Computed values

| Compound | Symmetry | Functional | Result |
|---|---|---|---|
| Y8CP3Se3 | R-3m | r2SCAN | occupied Se 4p band centre relative to EF -4.65 eV |
| SrYNiTe3 | C2/m | r2SCAN+rVV10 | occupied Te 5p band centre relative to EF -3.10 eV |
| CsRhUS3 | Cmcm | r2SCAN+rVV10 | occupied U 5f band centre relative to EF -1.02 eV; 3p-projected electron count per S site in the occupied bands 4.4; occupied S 3p band centre relative to EF -3.61 eV |
| GaSbS | Cmc21 | r2SCAN+rVV10 | occupied Sb 5p band centre relative to EF -2.82 eV; 3p-projected electron count per S site in the occupied bands 4.6; occupied S 3p band centre relative to EF -4.27 eV |
| LaCu3P2 | C2/m | r2SCAN | occupied P 3p band centre relative to EF -3.91 eV |
| Hf6C4As | Cmcm | r2SCAN | occupied As 4p band centre relative to EF -4.32 eV |
| Cu8SnS8 | P-4m2 | r2SCAN | occupied S 3p band centre relative to EF -3.94 eV |